crystal, symmetry, method, remark, result
BeCd2O3, Imm2, GGA-PBE, -, unit cell volume 154.5 Å³; number of atoms in the cell 12
RuIn2, Fddd, r²SCAN, -, volume of the conventional unit cell 439.4 Å³; number of formula units Z 8
perovskite CeLuO3, -, r2SCAN+U, -, cell volume V (Z = 4) 288.8 Å³
low cristobalite (SiO2), -, GGA-PBEsol, doubtful, unit cell volume (Z = 4) 179.5 Å³
kesterite Cu2ZnGeS4, I-4, OFR2, -, cell volume V 292.3 Å³; number of atoms in the cell 16
CoNiPAs, Pmm2, PET-OMat-S (machine-learned potential), -, cell volume 105.0 Å³; number of atoms in the cell 8; volume per atom 13.12 Å³
Ga3PAs2, Imm2, LDA, -, unit cell volume (Z = 2) 256.0 Å³; volume per atom 21.33 Å³
SnGe3Se8, C2, GGA-PBEsol, -, unit-cell volume 668.4 Å³; number of formula units Z 2